{"formula": "Nb5C2", "sg": "C2/c, no. 15", "xc": "r2SCAN", "volume [Å³/atom]": 14.8}
{"formula": "GeMo3C3Sn", "sg": "Amm2, no. 38", "xc": "r2SCAN", "lowest optical phonon at the zone centre (negative if imaginary) [cm⁻¹]": 52.52}
{"formula": "CuNi2CrO6", "sg": "R3, no. 146", "xc": "r2SCAN+U", "net magnetic moment [μB/atom]": 0.30}
{"formula": "C16H16Cl2N2O3", "sg": "P-1, no. 2", "xc": "r2SCAN+rVV10", "volume [Å³/atom]": 9.9}
{"formula": "ErHCl", "sg": "R-3m, no. 166", "xc": "HSE06", "undoped conductivity over relaxation time (300 K) [×10¹⁸ per Ω m s]": 49, "undoped conductivity over relaxation time (600 K) [×10¹⁸ per Ω m s]": 50, "undoped conductivity over relaxation time (900 K) [×10¹⁸ per Ω m s]": 52}
{"formula": "La4RuN", "sg": "C2/m, no. 12", "xc": "r2SCAN+rVV10", "density [g/cm³]": 6.38}
{"formula": "RbC2N3", "sg": "P21/c, no. 14", "xc": "r2SCAN", "energy above hull [meV/atom]": 0.0, "cohesive energy [eV/atom]": 5.31, "density [g/cm³]": 2.48}
{"formula": "Pb2UTeO8", "sg": "P21/c", "xc": "r2SCAN", "electrons per atom (filled shells, Pb 6s)": 1.9, "band centre from the valence band top (filled shells, Pb 6s) [eV]": -5.16, "electrons per atom (filled shells, Pb 6p)": 0.9, "band centre from the valence band top (filled shells, Pb 6p) [eV]": -2.83, "electrons per atom (filled shells, U 6d)": 1.7, "band centre from the valence band top (filled shells, U 6d) [eV]": -3.70}